First-principles data

Q: What does r2SCAN+rVV10 give for NiAs-type ScTe (P6<sub>3</sub>/mmc) (T/K = 600) (remark: metallic, and in good metals electrons carry most of the heat; by r2SCAN, their part is 17 W/(m K) at 300 K; the lattice part leaves out scattering by electrons, so may be too high)?
A: The κ<sub>L</sub> along a is 3.9 W/(m K), the b-axis lattice thermal conductivity is 3.9 W/(m K) and the κ<sub>ph</sub> ∥ c is 7.2 W/(m K).

Q: What does r2SCAN+U give for U<sub>2</sub>CoO<sub>6</sub> (P321) (T/K = 600)?
A: The κ<sub>L</sub> along a is 2.5 W/(m K), the b-axis lattice thermal conductivity is 2.5 W/(m K) and the κ<sub>ph</sub> ∥ c is 3.3 W/(m K).

Task: estimate the DFT-r2SCAN result for ZnGeF<sub>6</sub> (R-3) (T/K = 300).
Answer: lattice contribution to the thermal conductivity 5.7 W/(m K), isotope-pure lattice thermal conductivity (LTC) 5.7 W/(m K), lattice thermal conductivity at a grain size of 100 nm 4.3 W/(m K), lattice component of thermal diffusivity 2.0 mm²/s, volumetric heat capacity at constant volume 2.84 MJ/(m³ K) and heat-capacity-weighted anharmonic phonon linewidth as a percentage of frequency 2.9

Q: What does r2SCAN+U give for Ti<sub>2</sub>MnSbO<sub>8</sub> (Cmmm) (T/K = 600)?
A: The κ<sub>L</sub> along a is 4.8 W/(m K), the b-axis lattice thermal conductivity is 4.3 W/(m K) and the κ<sub>ph</sub> ∥ c is 6.2 W/(m K).

Q: What does DFT-r2SCAN give for NdLiGeO<sub>4</sub> (Pbcn) (T/K = 300)?
A: The lattice contribution to the thermal conductivity is 4.6 W/(m K), the isotope-pure lattice thermal conductivity (LTC) is 4.7 W/(m K), the lattice thermal conductivity at a grain size of 100 nm is 3.3 W/(m K), the lattice component of thermal diffusivity is 1.7 mm²/s, the volumetric heat capacity at constant volume is 2.65 MJ/(m³ K) and the heat-capacity-weighted anharmonic phonon linewidth as a percentage of frequency is 2.1.

Q: What does DFT-r2SCAN give for Ag<sub>2</sub>CaBaP<sub>2</sub> (P-3m1) (T/K = 300)?
A: The lattice contribution to the thermal conductivity is 2.6 W/(m K), the isotope-pure lattice thermal conductivity (LTC) is 2.6 W/(m K), the lattice thermal conductivity at a grain size of 100 nm is 2.0 W/(m K), the lattice component of thermal diffusivity is 1.5 mm²/s, the volumetric heat capacity at constant volume is 1.69 MJ/(m³ K) and the heat-capacity-weighted anharmonic phonon linewidth as a percentage of frequency is 2.0.

Task: estimate the DFT-r2SCAN result for LaPO<sub>4</sub> (Cmcm) (T/K = 600).
Answer: κ<sub>L</sub> along a 3.4 W/(m K), b-axis lattice thermal conductivity 3.9 W/(m K) and κ<sub>ph</sub> ∥ c 3.6 W/(m K)

Q: What does DFT-r2SCAN give for Y<sub>4</sub>N<sub>2</sub>S<sub>3</sub> (C2/m) (T/K = 600)?
A: The κ<sub>L</sub> along a is 3.4 W/(m K), the b-axis lattice thermal conductivity is 6.5 W/(m K) and the κ<sub>ph</sub> ∥ c is 3.5 W/(m K).

Task: estimate the DFT-r2SCAN result for Cu<sub>2</sub>SrO<sub>4</sub> (I4<sub>1</sub>/a) (T/K = 600).
Answer: lattice contribution to the thermal conductivity 6.9 W/(m K), isotope-pure lattice thermal conductivity (LTC) 6.9 W/(m K), lattice thermal conductivity at a grain size of 100 nm 4.9 W/(m K), lattice component of thermal diffusivity 2.1 mm²/s, volumetric heat capacity at constant volume 3.21 MJ/(m³ K) and heat-capacity-weighted anharmonic phonon linewidth as a percentage of frequency 2.7

Q: What does r2SCAN+U give for TiMnSm<sub>2</sub>O<sub>6</sub> (P2<sub>1</sub>/c) (T/K = 300)?
A: The κ<sub>L</sub> along a is 3.9 W/(m K), the b-axis lattice thermal conductivity is 3.7 W/(m K) and the κ<sub>ph</sub> ∥ c is 3.8 W/(m K).

Task: estimate the DFT-r2SCAN result for TaTiC<sub>2</sub> (P4/mmm) (T/K = 600) (remark: metallic, and in good metals electrons carry most of the heat; by r2SCAN, their part is 49 W/(m K) at 300 K; the lattice part leaves out scattering by electrons, so may be too high).
Answer: κ<sub>L</sub> along a 18 W/(m K), b-axis lattice thermal conductivity 18 W/(m K) and κ<sub>ph</sub> ∥ c 11 W/(m K)

Q: What does DFT-r2SCAN give for n = 2 Ruddlesden–Popper Ti<sub>2</sub>Sr<sub>3</sub>O<sub>7</sub> (T/K = 300)?
A: The κ<sub>L</sub> along a is 5.7 W/(m K), the b-axis lattice thermal conductivity is 5.7 W/(m K) and the κ<sub>ph</sub> ∥ c is 2.9 W/(m K).

Q: What does r2SCAN+U give for V<sub>2</sub>MgO<sub>2</sub>F<sub>6</sub> (P1) (T/K = 300)?
A: The κ<sub>L</sub> along a is 3.7 W/(m K), the b-axis lattice thermal conductivity is 4.1 W/(m K) and the κ<sub>ph</sub> ∥ c is 2.6 W/(m K).

Task: estimate the r2SCAN+U result for FeNi<sub>2</sub>SbO<sub>6</sub> (R3) (T/K = 600).
Answer: lattice contribution to the thermal conductivity 6.3 W/(m K), isotope-pure lattice thermal conductivity (LTC) 6.3 W/(m K), lattice thermal conductivity at a grain size of 100 nm 4.4 W/(m K), lattice component of thermal diffusivity 1.7 mm²/s, volumetric heat capacity at constant volume 3.66 MJ/(m³ K) and heat-capacity-weighted anharmonic phonon linewidth as a percentage of frequency 3.0

Task: estimate the r2SCAN+rVV10 result for Ti<sub>2</sub>CrS<sub>6</sub> (C2/m) (T/K = 300) (remark: metallic, and in good metals electrons carry most of the heat; the lattice part leaves out scattering by electrons, so may be too high).
Answer: κ<sub>L</sub> along a 6.9 W/(m K), b-axis lattice thermal conductivity 14 W/(m K) and κ<sub>ph</sub> ∥ c 5.3 W/(m K)

Q: What does r2SCAN+rVV10 give for ErO2H2Cl (P2_1/m) (at 300 K)?
A: The lattice contribution to the thermal conductivity is 5.4 W/(m K), the isotope-pure lattice thermal conductivity (LTC) is 5.4 W/(m K), the lattice thermal conductivity at a grain size of 100 nm is 3.8 W/(m K), the lattice component of thermal diffusivity is 2.2 mm²/s and the volumetric heat capacity at constant volume is 2.41 MJ/(m³ K).

Task: estimate the DFT-r2SCAN result for Cu2Al2Se3S (C2) (at 600 K).
Answer: lattice contribution to the thermal conductivity 2.6 W/(m K), isotope-pure lattice thermal conductivity (LTC) 2.6 W/(m K), lattice thermal conductivity at a grain size of 100 nm 1.5 W/(m K), lattice component of thermal diffusivity 1.3 mm²/s, volumetric heat capacity at constant volume 1.95 MJ/(m³ K) and heat-capacity-weighted anharmonic phonon linewidth as a percentage of frequency 5.9

Task: estimate the r2SCAN+rVV10 result for MoCu<sub>2</sub>Se<sub>4</sub> (P-42m) (T/K = 300).
Answer: lattice contribution to the thermal conductivity 4.9 W/(m K), isotope-pure lattice thermal conductivity (LTC) 5.0 W/(m K), lattice thermal conductivity at a grain size of 100 nm 3.2 W/(m K), lattice component of thermal diffusivity 3.0 mm²/s, volumetric heat capacity at constant volume 1.64 MJ/(m³ K) and heat-capacity-weighted anharmonic phonon linewidth as a percentage of frequency 1.2

Task: estimate the r2SCAN+rVV10 result for Ga<sub>2</sub>MgSe<sub>4</sub> (R-3m) (T/K = 600).
Answer: κ<sub>L</sub> along a 5.5 W/(m K), b-axis lattice thermal conductivity 5.5 W/(m K) and κ<sub>ph</sub> ∥ c 0.99 W/(m K)

Task: estimate the r2SCAN+rVV10 result for InAsS<sub>4</sub> (I-4) (T/K = 300).
Answer: lattice contribution to the thermal conductivity 2.6 W/(m K), isotope-pure lattice thermal conductivity (LTC) 2.6 W/(m K), lattice thermal conductivity at a grain size of 100 nm 1.8 W/(m K), lattice component of thermal diffusivity 1.8 mm²/s, volumetric heat capacity at constant volume 1.46 MJ/(m³ K) and heat-capacity-weighted anharmonic phonon linewidth as a percentage of frequency 1.3

Q: What does r2SCAN+U give for VGa<sub>2</sub>O<sub>4</sub> (Imma) (T/K = 600)?
A: The κ<sub>L</sub> along a is 10 W/(m K), the b-axis lattice thermal conductivity is 10 W/(m K) and the κ<sub>ph</sub> ∥ c is 11 W/(m K).

Task: estimate the DFT-r2SCAN result for MgTi2O5 (Cmcm) (at 600 K).
Answer: κ<sub>L</sub> along a 3.1 W/(m K), b-axis lattice thermal conductivity 2.0 W/(m K) and κ<sub>ph</sub> ∥ c 2.5 W/(m K)

Task: estimate the DFT-r2SCAN result for Ga<sub>4</sub>CdP<sub>4</sub>S (R3m) (T/K = 600).
Answer: lattice contribution to the thermal conductivity 9.7 W/(m K), isotope-pure lattice thermal conductivity (LTC) 9.9 W/(m K), lattice thermal conductivity at a grain size of 100 nm 5.7 W/(m K), lattice component of thermal diffusivity 5.1 mm²/s, volumetric heat capacity at constant volume 1.90 MJ/(m³ K) and heat-capacity-weighted anharmonic phonon linewidth as a percentage of frequency 1.6

Q: What does DFT-r2SCAN give for wurtz-stannite ZnCu<sub>2</sub>SiS<sub>4</sub> (T/K = 300)?
A: The κ<sub>L</sub> along a is 7.9 W/(m K), the b-axis lattice thermal conductivity is 6.6 W/(m K) and the κ<sub>ph</sub> ∥ c is 8.6 W/(m K).

Q: What does DFT-r2SCAN give for ScBaSe<sub>2</sub>F (P4/mmm) (T/K = 300)?
A: The κ<sub>L</sub> along a is 3.7 W/(m K), the b-axis lattice thermal conductivity is 3.7 W/(m K) and the κ<sub>ph</sub> ∥ c is 7.0 W/(m K).

Q: What does r2SCAN+rVV10 give for Pd<sub>3</sub>K<sub>2</sub>Se<sub>4</sub> (Fddd) (T/K = 300)?
A: The lattice contribution to the thermal conductivity is 1.1 W/(m K), the isotope-pure lattice thermal conductivity (LTC) is 1.2 W/(m K), the lattice thermal conductivity at a grain size of 100 nm is 0.98 W/(m K), the lattice component of thermal diffusivity is 0.71 mm²/s, the volumetric heat capacity at constant volume is 1.60 MJ/(m³ K) and the heat-capacity-weighted anharmonic phonon linewidth as a percentage of frequency is 2.5.

Q: What does r2SCAN+rVV10 give for BaSrCa2Se4 (P2/m) (at 300 K)?
A: The lattice contribution to the thermal conductivity is 5.5 W/(m K), the isotope-pure lattice thermal conductivity (LTC) is 5.6 W/(m K), the lattice thermal conductivity at a grain size of 100 nm is 3.4 W/(m K), the lattice component of thermal diffusivity is 4.0 mm²/s, the volumetric heat capacity at constant volume is 1.36 MJ/(m³ K) and the heat-capacity-weighted anharmonic phonon linewidth as a percentage of frequency is 1.0.

Task: estimate the r2SCAN+rVV10 result for Y<sub>4</sub>CaSrS<sub>8</sub> (R3m) (T/K = 600).
Answer: lattice contribution to the thermal conductivity 2.1 W/(m K), isotope-pure lattice thermal conductivity (LTC) 2.1 W/(m K), lattice thermal conductivity at a grain size of 100 nm 1.5 W/(m K), lattice component of thermal diffusivity 1.4 mm²/s, volumetric heat capacity at constant volume 1.48 MJ/(m³ K) and heat-capacity-weighted anharmonic phonon linewidth as a percentage of frequency 3.0

Task: estimate the DFT-r2SCAN result for Zn<sub>2</sub>Ba<sub>2</sub>AsPO (Cm) (T/K = 300).
Answer: κ<sub>L</sub> along a 2.5 W/(m K), b-axis lattice thermal conductivity 3.0 W/(m K) and κ<sub>ph</sub> ∥ c 2.0 W/(m K)

Task: estimate the r2SCAN+U result for MnCoTeO<sub>6</sub> (P4<sub>2</sub>nm) (T/K = 300).
Answer: lattice contribution to the thermal conductivity 24 W/(m K), isotope-pure lattice thermal conductivity (LTC) 24 W/(m K), lattice thermal conductivity at a grain size of 100 nm 12 W/(m K), lattice component of thermal diffusivity 8.2 mm²/s, volumetric heat capacity at constant volume 2.90 MJ/(m³ K) and heat-capacity-weighted anharmonic phonon linewidth as a percentage of frequency 0.80

Q: What does r2SCAN+rVV10 give for AgLaBaSe<sub>2</sub>S (Cmcm) (T/K = 300)?
A: The lattice contribution to the thermal conductivity is 2.0 W/(m K), the isotope-pure lattice thermal conductivity (LTC) is 2.0 W/(m K), the lattice thermal conductivity at a grain size of 100 nm is 1.4 W/(m K), the lattice component of thermal diffusivity is 1.4 mm²/s, the volumetric heat capacity at constant volume is 1.46 MJ/(m³ K) and the heat-capacity-weighted anharmonic phonon linewidth as a percentage of frequency is 2.0.

Task: estimate the r2SCAN+U result for Li2BaMnV2O8 (P-3) (at 300 K).
Answer: κ<sub>L</sub> along a 3.3 W/(m K), b-axis lattice thermal conductivity 3.3 W/(m K) and κ<sub>ph</sub> ∥ c 2.8 W/(m K)